Simulation summary

Formula & Symmetry & Theory & Result \\
\hline
rock-salt CSi & Fm-3m & GFN1-xTB (tight binding) & volume of the conventional unit cell 73.89 Å³; number of atoms in the cell 8; volume per atom 9.236 Å³ \\
La2Cu & C2/m & r²SCAN & unit-cell volume 358.8 Å³; number of atoms in the cell 12 \\
Mg3SeTe2 & Imm2 & PBEsol & volume of the conventional unit cell (12 atoms) 369.4 Å³ \\
HfTi4Se10 & P-3m1 & PBE+D3(BJ) & cell volume V 318.1 Å³; number of atoms in the cell 15 \\
Ge3H4Si & P3m1 & r2SCAN+rVV10 & volume of the unit cell (8 atoms) 135.0 Å³; volume per atom 16.87 Å³ \\
CaNp2O8Sr & C2/m & r²SCAN & volume of the conventional unit cell 319.0 Å³; number of atoms in the cell 24 \\
fluorite-type NiSi2 & - & CHGNet 0.3.0 (machine-learned potential) & unit-cell volume (12 atoms) 157.1 Å³ \\
PSe4Th5 & I4/m & r²SCAN & unit-cell volume 521.4 Å³; number of formula units Z 2; volume per atom 26.07 Å³ \\
AgH4Li3Pt2 & C2 & PBEsol & volume of the unit cell 202.8 Å³; number of atoms in the cell 20 \\
normal spinel Mg2O4Ti & - & PBE & volume of the conventional unit cell 604.4 Å³; number of formula units Z 8; volume per atom 10.79 Å³ \\
cristobalite-type GeO2 & P4_12_12 & PBEsol & unit cell volume 178.3 Å³; number of atoms in the cell 12 \\
CsCdRhF6 & Imma & r²SCAN & volume of the conventional unit cell 633.6 Å³; number of formula units Z 4 \\
Au5Mn2Sb & I4/mmm & PBEsol & cell volume V 275.8 Å³; number of formula units Z 2 \\
alpha-Al2O3 & R-3c & r²SCAN & unit cell volume (hexagonal axes, 30 atoms) 255.0 Å³ \\
AuInTe2 & P1 & LDA & cell volume 225.1 Å³; number of formula units Z 2 \\
CIn2Ni6 & Fm-3m & PBEsol & volume of the unit cell (Z = 4) 420.2 Å³ \\
NbTi2Zn & I4/mmm & r²SCAN & unit cell volume 130.9 Å³; number of atoms in the cell 8; volume per atom 16.36 Å³ \\
BaBrHO & Pnma & r2SCAN+rVV10 & unit-cell volume (Z = 4) 338.6 Å³ \\
Au2Mn & I4/mmm & LDA & unit-cell volume 92.79 Å³; number of atoms in the cell 6; volume per atom 15.47 Å³ \\
AlBGaP3 & P3m1 & PBE & cell volume V (Z = 1) 107.8 Å³ \\
AlCo2Si & P4/mmm & r²SCAN & conventional cell volume 43.27 Å³; number of atoms in the cell 4; volume per atom 10.82 Å³ \\
O4Sn3Zn & Amm2 & PBE+D3(BJ) & unit-cell volume (Z = 2) 278.8 Å³ \\
AlNi2Pt6 & C2/m & PET-OMat-S (machine-learned potential) & unit cell volume 258.4 Å³; number of atoms in the cell 18 \\
GeSb2Se4 & I-4m2 & vdW-DF3-opt1 & cell volume V (14 atoms) 361.5 Å³ \\